First-principles data

DFT (LDA) predicts that CdZnSeTe [R3m] has a conventional cell volume (hexagonal axes) of 321.9 Å³ and a number of atoms in the cell of 12.

PBEsol+SOC gives chalcopyrite AuInTe2 a conventional cell volume (16 atoms) of 520.3 Å³.